[WC] fcc elemental lithium (remark: doubtful: it includes the strain energy of another functional's geometry): ΔE vs. BCC = 1.26 meV/atom